Compound  Space group  System  Theory  Remark  Result
Sc2ZrN3  C2/m  -  r2SCAN  -  density 5.33 g/cm³; energy above competing phases 1 meV/atom; cohesive energy 6.83 eV/atom; states at Fermi level 0.19 per eV per atom
film of Fm-3m magnesium oxide (100) on I41/amd scandium phosphate (110)  -  -  r2SCAN+rVV10  -  work of separation 0.663 J/m²; shortest distance across 2.13 Å; interface dipole -1.22 eV
AlSbSe3  C2/m  constrained to the AlAsSe3 lattice  MACE-MPA-0+D3(BJ) (machine-learned potential)  without LO-TO splitting  highest zone-center phonon frequency 342 cm-1
BaGa2O4  Ama2  holes  r2SCAN + SOC  -  Seebeck coefficient at 900 K (doping 1e+18 per cm³) 846 μV/K; Seebeck coefficient at 900 K (doping 1e+19 per cm³) 648 μV/K; Seebeck coefficient at 900 K (doping 1e+20 per cm³) 450 μV/K; Seebeck coefficient at 900 K (doping 1e+21 per cm³) 254 μV/K
TiMnRhGe  F-43m  (110) surface plane, 8.4 Å slab  PBEsol+SOC  -  surface energy 2.16 J/m2
SrAl4S7  Pmn21  -  r2SCAN  -  highest phonon frequency 552 cm-1; mean phonon frequency 264 cm-1; Debye temperature of the mean phonon frequency 506 K; widest phonon gap 29 cm-1; zero point energy 49.1 meV/atom; isochoric specific heat at 298 K 0.606 J/(g K)
Sr2Ca2IrO6  C2  -  r2SCAN  -  other spins edge below the valence band top 0.20 eV; other spins edge above the conduction band bottom 2.84 eV
Nb14WAl  P4/mmm  -  r2SCAN  -  colour CIELAB (L*) 81; colour CIELAB (a*) 5; colour CIELAB (b*) 4; colour CIELAB (C*) 6
RbTlHg2Se4  I222  -  r2SCAN+rVV10 shifted to the HSE06 gap  -  computed onset above band gap 0.19 eV; onset of direct absorption at 10 per μm 2.72 eV; direct absorption at 589 nm 0.32 per μm; efficiency of an ideal solar cell 0.5 μm thick by direct absorption 17.3 %
Cu16Zn8Sn8PTe7Se23Br  Cm  -  HSEsol  -  computed band gap 0.61 eV
AuCrTe4  P2/m  (10-1) surface plane, outermost layer half a layer of Au, subsurface Te  r2SCAN+rVV10  -  outer atoms move out from slab middle (Au) -0.97 Å
SrAg2V4O12  P4/nbm  neutral Va_Ag, Ag-rich growth conditions  r2SCAN  -  formation energy 1.42 eV